DFT results

Co2 Ge3 Pt5 Si1 (P3m1) was studied in WC (remark: doubtful: it includes the strain energy of another functional's geometry), where its formation energy equals -0.20 eV per atom.
Within r2SCAN+rVV10, the interface between molybdenum (110) and calcium tungstate (112) is found to have an interface spacing of 1.28 Å.
Within r2SCAN, Ni6 Sc3 Zn2 (Im$\bar{3}$m) is found to have an electric field gradient V$_{zz}$ at Sc of 1.24 ×10²¹ V/m², an electric field gradient asymmetry η at the scandium nucleus of 0.00, an absolute value of eQV_zz/h at the scandium nucleus of 6.58 MHz, a highest pure quadrupole resonance frequency of scandium of 1.41 MHz, an electric field gradient V$_{zz}$ at Ni of -3.86 ×10²¹ V/m² and an electric field gradient asymmetry η at the nickel nucleus of 0.74.
Within B1WC, Bi1 La1 Mn1 O6 (P312) (remark: not the ground state) is found to have a magnetization M of 0.33 μB/atom.